DFT results

Task: estimate the r²SCAN+U result for orthorhombic Cu3WO5 [Pmma].
Answer: unit-cell volume (18 atoms) 239.8 Å³ and volume per atom 13.32 Å³